Computed values

| Crystal | Space group | Case | Functional | Remark | Peak electron drift velocity [10⁷ cm/s] | E-field to attain 90% of max. electron velocity [kV/cm] | Electron drift velocity reduction from E_peak to 2E_peak [%] | Drift velocity of electrons in an electric field of 100 kV/cm [10⁷ cm/s] | Average energy per electron in an electric field of 100 kV/cm [eV] | Electron ⟨v⟩ over the first 50 nm travelled at F = 100 kV/cm [10⁷ cm/s] |
|---|---|---|---|---|---|---|---|---|---|---|
| tetragonal HgAg2SiS4 | No. 121 | bands: hse06, direction: fastest, kelvin: 300, field: 100, length: 50, screening: 0.0232 | ensemble Monte Carlo (on r²SCAN's valleys corrected by HSE06, with an input set by hand) | with an input chosen by hand | 1.38 | 18 | 17 | 0.98 | 0.584 | 2.84 |
| hexagonal GaP (gallium monophosphide) | No. 186 | bands: hse06, direction: fastest, kelvin: 300, field: 100, length: 50, screening: 0.0237 | ensemble Monte Carlo (on r²SCAN's valleys corrected by HSE06, with an input set by hand) | with an input chosen by hand | 1.16 | 63 | 11 | 1.15 | 0.147 | 1.26 |